Simulation summary

* Au2In2Bi (space group #156): PBEsol unit-cell volume 123.7 Å³, number of formula units Z 1